Within PBEsol+DMFT, orthorhombic C1 Ge3 Nb2 Si2 in Cmm2, No. 35 is found to have an electronic heat capacity coefficient of 12.496 mJ/(mol K²).

Within PBEsol+DMFT, Ti4C5 in I4/m is found to have an electronic heat capacity coefficient of 7.992 mJ/(mol K²).

Within PBEsol+DMFT, a tetragonal Mo1 Ta2(110) slab in I4/mmm, No. 139 (film thickness 6.8 Å) is found to have an electronic heat capacity coefficient of 6.855 mJ/(mol K²).

Within PBEsol+DMFT, monoclinic Ge3 Si1 Ti1 W1 in C2, No. 5 is found to have an electronic heat capacity coefficient of 5.346 mJ/(mol K²).

orthorhombic Mo1 Ni5 in Cmmm, No. 65 was studied in PBEsol+DMFT, where its electronic heat capacity coefficient equals 14.442 mJ/(mol K²).

Within PBEsol+DMFT, monoclinic Mo3 S5 Se5 Ti2 in Cm, No. 8 is found to have an electronic heat capacity coefficient of 12.00 mJ/(mol K²).

Within PBEsol+DMFT, trigonal Mo1 S3 Se1 V1 in P3m1, No. 156 is found to have an electronic heat capacity coefficient of 12.384 mJ/(mol K²).

orthorhombic Ta5 V1 in Cmmm, No. 65 was studied in PBEsol+DMFT, where its electronic heat capacity coefficient equals 23.028 mJ/(mol K²).

hexagonal Ba1 Ni1 Se3 in P63/mmc, No. 194 was studied in PBEsol+DMFT, where its electronic heat capacity coefficient equals 8.465 mJ/(mol K²).

hexagonal Co1 La1 in P63/mmc, No. 194 (biaxial ε∥ = -1%, (0001) plane) was studied in PBEsol+DMFT, where its electronic heat capacity coefficient equals 16.474 mJ/(mol K²).

trigonal Co2 Ga2 Ge1 in P-3m1, No. 164 was studied in PBEsol+DMFT, where its electronic heat capacity coefficient equals 9.655 mJ/(mol K²).

Within PBEsol+DMFT, trigonal Co2 Nb1 Ni1 Si5 in P3m1, No. 156 ([1-100] axis strained uniaxially by +0.5%) is found to have an electronic heat capacity coefficient of 5.121 mJ/(mol K²).

orthorhombic Ca1 Co2 Si1 Y1 in Imm2, No. 44 (using the CaYCo2Ga cell parameters) was studied in PBEsol+DMFT, where its electronic heat capacity coefficient equals 18.850 mJ/(mol K²).

The (101) surface of Nb4NiAs in P4/mcc (3.9 Å film) was studied in PBEsol+DMFT, where its electronic heat capacity coefficient equals 11.796 mJ/(mol K²).

hexagonal B1 Ca1 Co3 Cu1 in P6/mmm, No. 191 (biaxially strained by +1.5% in the (0001) plane, cell otherwise fixed) was studied in PBEsol+DMFT, where its electronic heat capacity coefficient equals 47.976 mJ/(mol K²).

monoclinic B4 Ta1 V3 in Cm, No. 8 (Imm2 atomic arrangement) was studied in PBEsol+DMFT, where its electronic heat capacity coefficient equals 6.752 mJ/(mol K²).